Simulation summary

Q: What does optB86b-vdW give for BiGaS3 (Ama2)?
A: The density is 4.85 g/cc and the decomposition energy ΔE$_d$ (compound minus competing phases) is 39 meV per atom.

Task: estimate the r2SCAN+rVV10 result for I4 Pd1 Rb2 (P4/mmm, #123).
Answer: density 4.24 g/cc, decomposition energy ΔE$_d$ (compound minus competing phases) 20 meV per atom and cohesive energy 2.78 eV/atom

Task: estimate the r²SCAN result for Na2 O12 P4 Sr1 (P4/nbm, #125).
Answer: density 3.08 g/cc, decomposition energy ΔE$_d$ (compound minus competing phases) -4 meV per atom and cohesive energy 5.29 eV/atom

Q: What does r2SCAN+U give for Fe$_2$SiO$_4$ spinel?
A: The density is 4.82 g/cc.
Experimentally, it has a density of 4.848 g/cm³ (spinel, from X-ray cell).

Task: estimate the r²SCAN result for Al4 Ni1 Si2 Ti2 (I4/mmm, #139).
Answer: density 3.87 g/cc, decomposition energy ΔE$_d$ (compound minus competing phases) 140 meV per atom, cohesive energy 4.61 eV/atom and density of states at the Fermi level 0.47 per eV per atom

Task: estimate the r2SCAN+rVV10 result for B1 H1 O2 (P3$_2$, #145).
Answer: density 2.74 g/cc and cohesive energy 5.55 eV/atom
Experimentally, B1 H1 O2 (phase not stated) has a density of 2.486 g/cm³.

Task: estimate the r²SCAN result for Al1 Os2 Zr1 (Fm$\bar{3}$m, #225).
Answer: density 13.28 g/cc, decomposition energy ΔE$_d$ (compound minus competing phases) 66 meV per atom, cohesive energy 6.87 eV/atom and density of states at the Fermi level 0.80 per eV per atom

Q: What does GGA-PBE give for As2 Cu1 Ti1 (P4/nmm, #129)?
A: The density is 6.86 g/cc, the decomposition energy ΔE$_d$ (compound minus competing phases) is 76 meV per atom, the cohesive energy is 4.09 eV/atom and the density of states at the Fermi level is 0.55 per eV per atom.

Task: estimate the r²SCAN result for K2Fe2O5 (C2/m).
Answer: density 3.62 g/cc and cohesive energy 4.41 eV/atom

Q: What does r2SCAN+rVV10 give for Cl1 In1 Se1 (Pmmn, #59)?
A: The density is 4.91 g/cc and the cohesive energy is 3.21 eV/atom.
In the lab, Cl1 In1 Se1 (CdCl2 type, R-3m) shows a density of 4.52 g/cm³ (experimental density, not X-ray).

Task: estimate the r²SCAN result for Ba2PtAg (P21/m).
Answer: density 7.39 g/cc, decomposition energy ΔE$_d$ (compound minus competing phases) 23 meV per atom, cohesive energy 3.74 eV/atom and density of states at the Fermi level 0.56 per eV per atom

Q: What does r²SCAN give for Be1 O1 (Pbam, #55)?
A: The density is 2.98 g/cc, the decomposition energy ΔE$_d$ (compound minus competing phases) is 17 meV per atom and the cohesive energy is 6.28 eV/atom.
As measured, Be1 O1 (P63mc) has a density of 3 g/cm³ (fiber) and a cohesive energy of 1183.1 kJ/mol, or 6.131 eV per atom (298 K, enthalpy of atomisation at 298.15 K).